Simulation summary

Ba2CaPdO6 (Fm-3m) by DFT-r2SCAN -> interband ε2 (0.5 eV) 8.8, interband ε2 (0.75 eV) 7.8, interband ε2 (1 eV) 6.6, interband ε2 (1.25 eV) 2.6, interband ε2 (1.5 eV) 1.8, interband ε2 (2 eV) 0.00